Within r2SCAN, As5 Mn2 Pr4 (P-3m1, No. 164) is found to have a V_zz(Mn) of -1.36 ×10²¹ V/m², an EFG asymmetry parameter η at the Mn site of 0.00, an absolute value of eQV_zz/h at the manganese nucleus of 10.8 MHz and a highest nuclear quadrupole resonance frequency of manganese of 3.24 MHz.
Within HSE06, V1 W1 Zr1 (P4/nmm, No. 129) is found to have a density of states within about 0.2 eV of the Fermi energy of 0.796 states/eV per atom.
La2 Pd5 Zn4 (Fmmm, No. 69) was studied in r2SCAN, where its Fermi-level density of states equals 0.41 per eV per atom.
Within r2SCAN, Cd1 Hg2 Ti1 (P4/mmm, No. 123) is found to have a per-atom electron population of the occupied Ti(3d) states of 3.2, a Ti 3d-band center vs. E_F (occupied states) of -1.08 eV, a per-atom electron population of the occupied Hg(5d) states of 9.9, a Hg 5d-band center vs. E_F (occupied states) of -7.71 eV, a per-atom electron population of the occupied Cd(4d) states of 10 and a Cd 4d-band center vs. E_F (occupied states) of -9.38 eV.
Ba1 Cu1 O4 Pd2 (Ama2, No. 40) was studied in r2SCAN, where its formation energy per atom equals -1.18 eV per atom.
SiGe7 (P-4m2) was studied in M06, where its calculated minimum direct energy gap equals 1.205 eV.
Al1 Mo1 W3 (C2/m, No. 12) was studied in r2SCAN, where its absorptive part of the interband relative permittivity at 0.5 eV equals 39, its absorptive part of the interband relative permittivity at 0.75 eV equals 38, its absorptive part of the interband relative permittivity at 1 eV equals 30, its absorptive part of the interband relative permittivity at 1.25 eV equals 27, its absorptive part of the interband relative permittivity at 1.5 eV equals 29 and its absorptive part of the interband relative permittivity at 2 eV equals 33.
Mo2 O11 P3 (C2, No. 5) was studied in r²SCAN+U, where its C11 equals 102 GPa, its C12 equals 56.6 GPa, its C13 equals 48.8 GPa, its C22 equals 160 GPa, its C23 equals 79.3 GPa and its C33 equals 116 GPa.